Simulation summary

Cd5HgS3Te3 in Cm, +0.8% biaxial strain in the (001) plane; DFT-HSE06; longest center-to-vertex distance in the Hg coordination polyhedron 2.786 Å; lattice strain Δd/d0 of the (001) planes -0.906 %